Computed values

According to PET-OMat-S (machine-learned potential), C₃GeSi₆Sn₂ (space group Cm) has a volume of the conventional unit cell of 423.1 Å³ and a number of formula units Z of 2.

According to HSE06 hybrid DFT, PtAl₄Si (platinum aluminum silicide) (space group P4/mmm) has a volume of the conventional unit cell (6 atoms) of 104.3 Å³ and a volume per atom of 17.38 Å³.

According to GGA-PBEsol, Cd₂HgSeTe₂ (space group Cm) has a volume of the conventional unit cell of 386.2 Å³, a number of formula units Z of 2 and a volume per atom of 32.18 Å³.

At the r2SCAN meta-GGA level, CsLiSO₄ (cesium lithium sulfate) (space group F-43m) shows a volume of the conventional unit cell (28 atoms) of 502.0 Å³.

At the r2SCAN+rVV10 level, Sc32RuBi15Sb16 (space group Pm-3m) shows a volume of the conventional unit cell (Z = 1) of 1647 Å³.

At the MACE-MPA-0+D3(BJ) (machine-learned potential) level, Cl₂IIn (space group C2/m) shows a volume of the conventional unit cell (Z = 4) of 592.6 Å³ and a volume per atom of 37.04 Å³.

At the rVV10 level, In₄SSeTe₄ (space group Pm) shows a volume of the conventional unit cell of 301.7 Å³ and a number of formula units Z of 1.

At the PET-OMAD-S (machine-learned potential) level, Cu4Ag2Al9 (space group C2) shows a volume of the conventional unit cell (Z = 2) of 439.0 Å³.

At the MACE-MPA-0 (machine-learned potential) level, CsY₂TlS₄ (cesium yttrium thallium sulfide) (space group P-6m2) shows a volume of the conventional unit cell (Z = 1) of 224.8 Å³.

At the r2SCAN meta-GGA level, Cd₂Hg₃SSeTe₃ (space group Cm) shows a volume of the conventional unit cell of 639.4 Å³ and a number of formula units Z of 2.

At the GGA-PBE level, intermetallic NbW (space group Cmme) shows a volume of the conventional unit cell of 136.0 Å³, a number of atoms in the cell of 8 and a volume per atom of 17.00 Å³.

At the HSE06 hybrid DFT level, intermetallic NbRu₂Ni (space group P4/mmm) shows a volume of the conventional unit cell (Z = 1) of 53.91 Å³.

According to r2SCAN meta-GGA, KBH₄ (potassium borohydride) (space group F-43m) has a volume of the conventional unit cell of 334.6 Å³, a number of atoms in the cell of 24 and a volume per atom of 13.94 Å³.

According to r2SCAN meta-GGA, Al₃C₂ (aluminum carbide) (space group P-3) has a volume of the conventional unit cell (60 atoms) of 725.4 Å³.

According to WC, gamma′-tetracobalt nitride has a volume of the conventional unit cell of 50.15 Å³ and a number of atoms in the cell of 5.

According to r2SCAN meta-GGA, MgBe₂Te₃ (magnesium beryllium telluride) (space group Cc) has a volume of the conventional unit cell (24 atoms) of 624.5 Å³ and a volume per atom of 26.02 Å³.